According to r2SCAN, YCo3Cu2 (P6/mmm) has an unscreened intraband plasma energy of 3.33 eV, a lowest bulk plasmon energy of 10.37 eV, a −ε_1/ε_2 at 633 nm of 0.08, an α_s (opaque sample) of 40 %, a light transmittance τ_v of a 10 nm layer of 21 % and a hyperbolic spectral bandwidth Δ(ħω) of 0.00 eV.
According to PBE0, La on the Hf site in ordered Hf0.5Zr0.5O2 (Pc) (ordered alloy) (remark: the host may rearrange around La_Hf(+1)) has a charge-state transition level (+1/0) referenced to the VBM of 0.98 eV.
At the r2SCAN level, Ca2(Cl2)(SO4)2 (C2/m) shows an enthalpy of formation of -2.0 eV per atom.
At the r2SCAN level, Sc2Ni3Ru (R-3m) shows a N_3d(E_F) of Sc in states/(eV·Sc atom) of 0.54, a N_3d(E_F) of Ni in states/(eV·Ni atom) of 0.80 and a N_4d(E_F) of Ru in states/(eV·Ru atom) of 0.97.